DFT results

At the r2SCAN+rVV10 level, Cs3La3Sb4 [I-43d] shows a magnetization M of 0.00 Bohr magnetons per atom.
According to r2SCAN+rVV10, BeThN2 [Cmc21] has a magnetization M of 0.00 Bohr magnetons per atom.
At the r2SCAN+rVV10 level, defect chalcopyrite cadmium thioaluminate shows a magnetization M of 0.00 Bohr magnetons per atom.
According to r2SCAN+rVV10, BiThTe [I4/mmm, tetragonal] has a magnetization M of 0.00 Bohr magnetons per atom.
According to DFT (PBE), AuMn [Pm-3m, cubic] (remark: not the ground state) has a magnetization M of 2.07 Bohr magnetons per atom.
At the SCAN level, Ba2LaIrO6 [R-3] shows a magnetization M of 0.20 Bohr magnetons per atom.
At the r2SCAN meta-GGA level, zirconium monoboride [Cmcm, orthorhombic] (remark: the magnetic order is undecided) shows a magnetization M of 0.12 Bohr magnetons per atom.
At the HSE06 hybrid DFT level, LiAlF4 [Pnc2] shows a magnetization M of 0.00 Bohr magnetons per atom.